Within r²SCAN+rVV10 with HSE06 band edges, strontium on the silver site in monoclinic AgCdInS3 in Cm, monoclinic (in the growth regime where the defect forms most readily) is found to have a formation energy with Fermi level at valence band top (charge +1) of 0.55 eV and a formation energy with Fermi level at valence band top (charge 0) of 1.78 eV.
Within DFT (r2SCAN), cubic Rb4Cu3HgF12 in Im-3m, cubic is found to have a states at Fermi level with spin-orbit coupling of 0.17 per eV per atom.
monoclinic InV3O8 in C2, monoclinic was studied in r²SCAN+U, where its largest altermagnetic splitting equals 0.17 eV, its mean altermagnetic splitting equals 0.041 eV and its lead of the best altermagnetic order over the best other equals 0.0 meV per magnetic atom.
hexagonal ScHfS3 in P-6c2, hexagonal was studied in DFT (r2SCAN), where its calculated band gap with spin-orbit coupling equals 0.00 eV.
Within r²SCAN+U, rhombohedral perovskite lanthanum chromite (absolute temperature 300 K) is found to have a frequency below which heat is carried (50%) of 115 cm-1 and a frequency below which heat is carried (90%) of 365 cm-1.
Within a dielectric-dependent hybrid + spin-orbit coupling, Sr0.5Pb0.5Zr0.5Hf0.5O3/LaAl0.5Y0.5O3 on LaAl0.5Y0.5O3(001) is found to have a hole barrier from the first layer into the second of 0.739 eV, a calculated first layer's gap of 3.984 eV and a calculated second layer's gap of 6.715 eV.
monoclinic calcium hexafluorotitanate in C2/m, monoclinic was studied in DFT (r2SCAN), where its nearest neighbours (Ti–F) equals 1.87 Å and its nearest neighbours (Ca–F) equals 2.25 Å.
triclinic LiV4OF11 in P1, triclinic was studied in r²SCAN+U, where its site moments (O) equals -0.14 μB.
tetragonal Ga2SnBi2 in I4/mmm, tetragonal was studied in r²SCAN+rVV10, where its absorption of a small sphere in water (400 to 700 nm) equals 6.6 μm²/μm³ and its absorption of a small sphere in water (700 to 1350 nm) equals 1.6 μm²/μm³.
Within r²SCAN+U, tetragonal TlFe(AsO4)2 in I-4m2, tetragonal is found to have a Neel temperature of 43 K, a mean field temperature of 70 K, a Curie Weiss temperature of -66 K, a magnon bandwidth of 7.6 meV, a fastest magnon speed of 5.2 km/s and a slowest magnon speed of 1.4 km/s.
tetragonal SnSb4O12 in I4/mmm, tetragonal was studied in DFT (r2SCAN), where its field gradient Vzz (Sn) equals -1.03 ×10²¹ V/m², its field gradient's asymmetry (Sn) equals 0.00, its field gradient Vzz (Sb) equals -12.8 ×10²¹ V/m², its field gradient's asymmetry (Sb) equals 0.57, its quadrupole coupling size (Sb) equals 167 MHz and its highest NQR line (Sb) equals 47.6 MHz.
Within r²SCAN+rVV10, monoclinic DyBiBr6 in C2, monoclinic (remark: 4f levels left out) is found to have an energy above hull of 1 meV/atom, a density of 5.08 g/cm³ and a formation energy with spin-orbit coupling of -1.429 eV/atom.